Calculated properties

Crystal	System	Theory	Remark	Pair binding energy (> 0 is attractive) for Fermi level at the host's own trapped hole's level [eV]	Pair binding energy (> 0 is attractive) for Fermi energy at mid-gap [eV]
rutile titanium dioxide	F(O)–V(O) complex	HSE	sensitive to the host's soft mode; F_O–v_O(+3) may not be converged	0.04	0.04